Crystal; Symmetry; Case; Theory; Remark; Result; observed
S₃Zr₂; C2/m; -; r2SCAN+rVV10; -; atomic volume 20.3 Å3/atom; -
Cd2ZnS3; Imm2; -; r2SCAN+rVV10; -; atomic volume 22.9 Å3/atom; -
AgCu₂PS₄; Pmn2₁; As_{S} center, 4b lattice site, (x, y, z) = (0.22, 0.66, 0.63), growth limit where this defect forms most easily; r2SCAN with HSE06 band edges; -; formation energy E_f of the defect with charge -1 for a Fermi level at the top of the valence band 2.06 eV; -
ordered Cs₀.₅K₀.₅BeBr₃; Cm; +1.5% equibiaxial strain in (100), other strain components zero; HSE06+BSE; -; "Eb (lowest direct exciton) 0.723 eV; lowest bright exciton energy 4.974 eV; BSE refractive index at 589 nm 1.845"; -
B₂C₂Mg; Cmce; -; r²SCAN; -; "G-modulus 112 GPa; Young's modulus 274 GPa; Poisson's ratio (μ) 0.22; density ρ 2.44 g/cm³; bulk modulus −V(∂P/∂V) 144 GPa; elastic anisotropy (universal index) 5.3"; -
Ca₂KO₆Pu; R3; -; r²SCAN; -; net magnetic moment μ 0.10 Bohr magnetons per atom; -
Ag₂SrZn₃; P6/mmm; -; SevenNet-0 (machine-learned potential); -; "single-crystal elastic constant C44 13.72 GPa; Hill-averaged Poisson ratio 0.373; longitudinal sound speed in the polycrystalline material 3.325 km/s; S-wave velocity of the polycrystalline material 1.498 km/s; elastic Debye temperature θD 183.7 K"; -
IrRh₃; Pm-3m; -; r²SCAN; -; formation energy from the elements -0.01 eV/atom; -
LaMo₄O₁₄Y₃; P-1; -; r2SCAN+U; -; magnetization 0.33 T; -
cubic Cr₂NiO₄; -; -; optB88-vdW; -; "G (polycrystalline average) 31.1 GPa; polycrystalline elastic modulus E 88.3 GPa; ν (polycrystalline) 0.421; single-crystal elastic constant C11 200 GPa; single-crystal elastic constant C12 178 GPa; single-crystal elastic constant C13 178 GPa"; C11 252 GPa (spinel), C12 140 GPa (spinel)
AsCaZn; C2/m; -; r²SCAN; -; K0 56 GPa; -
Cr3GaN; P-4m2; (110) surface, ending in half a plane of Cr over CrGaN; r²SCAN; -; local magnetic moment of the topmost Cr atoms 2.82 Bohr magnetons; -
tetragonal WSi₂ (101) contact on monoclinic BiS₂ (10-1); -; -; r2SCAN+rVV10 with HSE06 band edges; this method failed a lab check: a barrier's change between two metals on one substrate; barrier height ΦBp 0.72 eV; -
HgGa2S2Se2; P1; -; HSE06; -; average electron effective mass 0.18 m_e; -
Li₂SSe₂Si; Cmc2₁; -; MACE-MPA-0 (machine-learned potential); -; K0 27 GPa; -
B₂Co₃Ho; P6/mmm; -; r²SCAN; -; "ħω_p (intraband, unscreened) 3.03 eV; energy of the lowest-lying plasmon 13.87 eV; negative of the ratio of the real to the imaginary part of the permittivity at 633 nm 0.06; solar absorptance αs (opaque) 44 %; light transmittance τv of a 10 nm layer 25 %; mean interband ε″ (800–2500 nm) 34"; -
melt-quenched amorphous Si₀.₅₄Y₀.₄B₀.₀₆O₀.₉₈N₀.₅₃; -; -; r2SCAN+rVV10; a learned potential made the glass; "harmonic vibrational heat capacity per unit mass at 100 K 0.202 J/(g K); harmonic vibrational heat capacity per unit mass at 150 K 0.315 J/(g K); harmonic vibrational heat capacity per unit mass at 200 K 0.408 J/(g K); harmonic vibrational heat capacity per unit mass at 250 K 0.484 J/(g K); harmonic vibrational heat capacity per unit mass at 300 K 0.546 J/(g K); harmonic vibrational heat capacity per unit mass at 400 K 0.634 J/(g K)"; -
HgIn4SnS8; R3m; 119Sn Mössbauer spectrum; r²SCAN; -; "isomer shift (IS) at the Sn site relative to CaSnO₃ or SnO₂ 3.79 mm/s; nuclear quadrupole splitting of Sn 0.25 mm/s; EFG Vzz (Sn) -3.05 ×10²¹ V/m²; Sn quadrupolar asymmetry parameter ηQ 0.00"; -
MnO3Cl; Cmc21; at 2 GPa; rVV10; -; atomic volume 15.2 Å3/atom; -
AsSiZr₄; P4/mcc; -; r²SCAN; -; "G-modulus 95.4 GPa; Young's modulus 231 GPa; Poisson's ratio (μ) 0.21; density ρ 6.61 g/cm³; bulk modulus −V(∂P/∂V) 132 GPa; elastic anisotropy (universal index) 0.09"; -
HfN₂Pb; P4/nmm; -; HSE06; -; "density ρ 10.77 g/cm³; mean NN distance 2.112 angstrom; lattice constant a 4.013 angstrom; cell length c 7.922 angstrom; average of the 5 shortest interatomic distances from the Pb site 2.721 angstrom"; -
AuCdF₅; P-1; constrained to the CaAuF₅ lattice; PBEsol; -; K0 18 GPa; -
Tl3Ca2NpSe6; C2/m; -; r2SCAN+rVV10; -; "minimum neptunium–selenium bond distance d_min 2.75 angstrom; minimum calcium–selenium bond distance d_min 2.95 angstrom; minimum thallium–selenium bond distance d_min 3.22 angstrom"; -
BiHfPZr; P6₃mc; -; r²SCAN; -; computed band gap including spin-orbit coupling 0.00 eV; -
AsPd₂SiSr; I4mm; Pdᵢ× center, supercell of 25 atoms; HSE06; -; near-Fermi-level density of states (DOS, window half-width ≈ 0.4 eV) 0.345 states/eV per atom; -
Ba₅O₁₂Pu₃; P-62m; -; HSE06; -; computed spin-resolved band gap (one channel) 4.41 eV; -
Ba₂ClCsS₄Sn; I4/mcm; -; r2SCAN+rVV10; without LO-TO splitting; highest Γ-point phonon frequency 384 cm-1; -
Cl₁₂Mn₅Sr; C2/m; -; r2SCAN+U+rVV10 shifted to the HSE06 gap; -; "refractive index extrapolated to infinite wavelength 1.79; optical permittivity ε_opt 3.20; n at 589 nm 1.82; long-wavelength birefringence 0.044; Δn at 589 nm 0.048; reciprocal dispersive power 41"; -
Nb₆PtRu; Pm-3; -; r²SCAN; -; "EFG Vzz (Nb) 9.38 ×10²¹ V/m²; Nb quadrupolar asymmetry parameter ηQ 0.36; magnitude of e²qQ/h at the Nb site 72.6 MHz; frequency of the uppermost Nb NQR line 12.0 MHz; EFG Vzz (Ru) 0.00 ×10²¹ V/m²; EFG Vzz (Pt) 0.00 ×10²¹ V/m²"; -
BiS₂Y₃; P-3m1; -; r²SCAN; -; formation energy from the elements -1.82 eV/atom; -
BaF₈MgZn₂; P-1; -; HSE06; -; "computed min. direct gap 7.24 eV; computed band gap including spin-orbit coupling 6.81 eV"; -
TlInF6; R-3; -; HSE06; doubtful: it relaxed to a cell whose proportions differ from the given one's by over 8%; atomic volume 16.7 Å3/atom; -